Simulation summary

Task: estimate the r2SCAN+D4 result for ordered Ge2.5Si3.5As [P3m1].
Answer: calculated monolayer E_g,dir − E_g 0.16 eV, IP of the freestanding monolayer 5.20 eV, vacuum potential step across an isolated monolayer 0.03 eV, calculated E_g(monolayer) − E_g(bulk) 0.30 eV and net magnetic moment per unit area of a freestanding monolayer 0 μB per nm²

Task: estimate the DFT (r2SCAN) result for the thallium beryllium fluoride TlBe2F5 [C2/c].
Answer: electric field gradient (EFG) V_zz at thallium nuclei 9.35 ×10²¹ V/m², Tl quadrupolar asymmetry parameter η_Q 0.15, electric field gradient (EFG) V_zz at beryllium nuclei -0.33 ×10²¹ V/m², Be quadrupolar asymmetry parameter η_Q 0.03, Be quadrupolar coupling magnitude 0.416 MHz and highest nuclear quadrupole resonance frequency of beryllium 0.208 MHz

Task: estimate the r2SCAN with HSE06 band edges result for P on Si's site in stannite Cu2ZnSiS4 [I-42m] (in the growth that favours it most).
Answer: defect formation enthalpy with the Fermi energy at midgap 1.47 eV

Task: estimate the r2SCAN+U result for EuCoP2O7 [P-1].
Answer: calculated E_g (direct) 0.12 eV

Task: estimate the DFT (r2SCAN) result for Ag8InAl6TcF32 [P-1].
Answer: volume per atom 12.3 Å3/atom

Task: estimate the DFT (r2SCAN) result for Y4Ir4Ga [C2/m].
Answer: Ga 4p orbital occupancy per atom 2.2 and occupied Ga 4p band center relative to the Fermi level -3.50 eV

Task: estimate the r2SCAN+rVV10 result for the Ba-Cu-Sn compound Ba4Cu7Sn19 [I-43m].
Answer: shear modulus G 13 GPa and Young's modulus E 37 GPa

Q: What does DFT (r2SCAN) give for the strontium sulfide SrS2 [I4/mcm] (evaluated at temperature T = 600 K)?
A: The phononic part of the thermal conductivity for heat flow along the crystallographic a axis is 2.4 W/(m·K), the LTC along the b-axis is 2.4 W/(m·K) and the lattice thermal conductivity κ_l in the c direction is 2.0 W/(m·K).

Task: estimate the DFT (r2SCAN) result for the barium manganese protactinium oxide Ba4MnPa3O12 [Im-3m].
Answer: Re ε_r at 633 nm wavelength 4.7 and ε″(633 nm) 0.09

Task: estimate the DFT (r2SCAN) result for Y2Ir2Zn3 [C2/m].
Answer: Re ε_r at 633 nm wavelength -5.5 and ε″(633 nm) 15

Task: estimate the DFT (r2SCAN) result for a neutral O vacancy (VO) in zirconium tin oxide ZrSnO4 [P2/c].
Answer: vacancy-induced Δμ_tot 0.00 μ_B

Q: What does DFT (r2SCAN) give for TaRhPd [Cmcm]?
A: The Re ε_r at 633 nm wavelength is 16 and the ε″(633 nm) is 26.